DFT results

r2SCAN+U run on Ba2Ce(CO3)3F in P21/m finished: Cv (T = 50 K) = 66 J/(mol K), Cv (T = 100 K) = 155 J/(mol K), Cv (T = 200 K) = 229 J/(mol K), Cv (T = 298 K) = 267 J/(mol K), Cv (T = 600 K) = 338 J/(mol K), Cv (T = 1000 K) = 371 J/(mol K)
PBEsol+DMFT run on Ga2Ni8Sb, (001) thin film, thickness t ≈ 11 Å (ordered-cell indices), Pt substitution at the outermost Ni sites finished: coefficient of the T-linear term in the electronic heat capacity = 30.99 mJ/(mol K²)